DFT results

- ordered Sr0.5Ca0.5F2 [P4/mmm]: PET-MAD-S 1.6 (machine-learned potential) unit cell volume 89.08 Å³, number of atoms in the cell 6
- Ta-Ti compound Ta4Ti3 [P6/mmm]: DFT-LDA (remark: doubtful: it relaxed to a cell whose proportions differ from the given one's by over 8%) unit cell volume (7 atoms) 115.1 Å³
- magnesium cadmium mercury selenide (MgCdHg2Se4) [Pmm2]: r²SCAN unit cell volume 228.4 Å³, number of formula units Z 1, volume per atom 28.56 Å³
- Se [Cmcm]: r²SCAN+D3(BJ) unit cell volume (8 atoms) 233.7 Å³